DFT results

According to r2SCAN, tetragonal copper gallium chloride (CuGaCl4) [P-42c, No. 112] has a volume of the unit cell (12 atoms) of 298.8 Å³ and a volume per atom of 24.90 Å³. At the PET-OMat-S (machine-learned potential) level, tetragonal V-Cu compound V7Cu [I4/mmm, No. 139] shows a cell volume V of 212.8 Å³ and a number of atoms in the cell of 16. According to SevenNet-l3i5 (machine-learned potential), tetragonal ordered Hf0.5Ti0.5O2 [P-4m2, No. 115] has a unit-cell volume (6 atoms) of 64.03 Å³ and a volume per atom of 10.67 Å³. At the r2SCAN+U level, rhombohedral copper nickel gallium oxide (Cu2NiGaO6) [R3, No. 146] shows a unit-cell volume (hexagonal axes) of 282.9 Å³ and a number of formula units Z of 3. According to PET-OMAD-S (machine-learned potential), Ti2TaAu [Ama2] has a volume of the conventional unit cell (16 atoms) of 262.9 Å³ and a volume per atom of 16.43 Å³. According to r2SCAN, Sm3Ga5O12 garnet has a volume of the unit cell (Z = 8) of 1920 Å³. According to r2SCAN, Zr3CoNi2Al3 [P-62m] has a unit cell volume of 141.9 Å³ and a number of atoms in the cell of 9. At the HSE06+D3(BJ) level, monoclinic C28H16S2 [P21/c, No. 14] shows a unit-cell volume (92 atoms) of 911.3 Å³. According to BEEF-vdW, Au3Mg [I4/mmm] has a unit cell volume (8 atoms) of 147.0 Å³. According to HSE06, HgTiO3 [R-3] has a unit cell volume (hexagonal axes, Z = 6) of 369.0 Å³. According to r2SCAN, hexagonal lanthanum chromium silicide (LaCrSi3) [P63/mmc, No. 194] has a unit cell volume (Z = 2) of 178.9 Å³. At the LDA level, triclinic Pb2HgS2Se [P1, No. 1] shows a cell volume of 148.5 Å³ and a number of formula units Z of 1. According to r2SCAN, trigonal BaSnTeO6 [P312, No. 149] has a volume of the conventional unit cell of 143.3 Å³ and a number of formula units Z of 1. According to MACE-MPA-0 (machine-learned potential), rhombohedral lead titanium tin oxide (Pb2TiSnO6) [R3m, No. 160] has a unit cell volume (hexagonal axes) of 405.9 Å³ and a number of atoms in the cell of 30. At the r2SCAN level, MgAg7Zn5 [Imm2] shows a unit cell volume of 430.8 Å³, a number of formula units Z of 2 and a volume per atom of 16.57 Å³. At the MACE-MPA-0 (machine-learned potential) level, hexagonal strontium palladium copper phosphide (Sr2PdCuP2) [P-6m2, No. 187] shows a unit cell volume (Z = 1) of 130.4 Å³.